Within r2SCAN, Ga2HfO5 (Cmcm, no. 63) is found to have a unit cell volume (32 atoms) of 382.5 Å³.
Within rev-vdW-DF2, ZnCd3S2Se2 (Cm) is found to have a volume of the conventional unit cell (16 atoms) of 420.1 Å³ and a volume per atom of 26.26 Å³.
N16O4W11 (Cm, no. 8) was studied in HSE06, where its unit-cell volume equals 636.1 Å³ and its number of formula units Z equals 2.
Within AM05, GaInAsSb (R3m) is found to have a volume of the conventional unit cell (hexagonal axes) of 342.3 Å³ and a number of atoms in the cell of 12.